Simulation summary

crystal; symmetry; functional; result
W₂Mo₂S₇Se; P3m1; PBE+D3(BJ); "cell volume V 211.6 Å³; number of atoms in the cell 12; volume per atom 17.63 Å³"
TaPd; P4/mmm; r²SCAN; cell volume V (2 atoms) 32.08 Å³